Simulation summary

compound, symmetry, method, absorption of a small sphere in water (400 to 700 nm) [μm²/μm³], absorption of a small sphere in water (700 to 1350 nm) [μm²/μm³]
Gd3 Sn7, Cmmm, DFT-r2SCAN, 13, 3.8